* PdPt6Ti (space group No. 123), external pressure of 10 GPa: EAM (force field) lowest zone-center optical phonon frequency (negative if imaginary) 73.28 cm-1
* LuPb2 (space group No. 139): r²SCAN formation enthalpy -0.18 eV atom⁻¹
* C8H18I4Si2 (space group No. 2): r²SCAN+rVV10 energy above the hull (EAH) 42 meV per atom, cohesive energy (E_coh) 3.95 eV atom⁻¹, crystallographic density Dx 2.60 g cm⁻³, formation energy with SOC -0.219 eV atom⁻¹
* F6RbRh (space group No. 148): HSE06 calculated direct gap Eg^dir 2.09 eV
* MgN2Zr (space group No. 141), absolute temperature 300 K: r²SCAN lattice thermal conductivity along the a axis within a single 100 nm grain 6.6 W/(m K), κL ∥ b (within one 100 nm grain) 6.6 W/(m K), grain-interior phonon thermal conductivity parallel to c at 100 nm grain size 5.7 W/(m K)
* Al2Ru3Ti (space group No. 65): r²SCAN density of states within about 0.4 eV of the Fermi energy 0.657 states/eV per atom
* BaO4Tb2 (space group No. 62): r²SCAN bulk modulus divided by modulus of rigidity 1.99, longitudinal acoustic velocity 5.16 km/s, transverse speed of sound 2.83 km/s, average sound velocity 3.15 km/s, θD 374 K, κph,min 0.96 W/(m K)
* CdCuO4Pt (space group No. 74): r²SCAN energy above the hull (EAH) 22 meV per atom, cohesive energy (E_coh) 4.02 eV atom⁻¹, crystallographic density Dx 8.42 g cm⁻³, formation energy with SOC -0.888 eV atom⁻¹
* Ca3Ag2Au4 (space group C2/m): r²SCAN CIELAB lightness L* 82, a* value -3, color parameter b* 3, colour coordinate C* (CIELAB) 4
* Sr (111) in contact with rock salt-type NbC (110): r²SCAN+rVV10 work of interfacial separation per unit area 2.60 J/m^2, interfacial work of adhesion (bounded above by 2γ of the metal) 0.86 J/m^2, θc 0 °, interface distance d_int 2.06 Å
* Al2GaSc8 (space group No. 71): r²SCAN resistivity × MFP, worst axis 75.7 ×10⁻¹⁶ Ω m²
* MgP2Sn (space group No. 122), O substituting for P (O_P): r²SCAN with HSE06 band edges (+/0) donor level above the valence band 0.71 eV, (+/0) donor level below the conduction band 1.39 eV, (0/−) acceptor level above the valence band 1.22 eV, (0/−) acceptor level below the conduction band 0.87 eV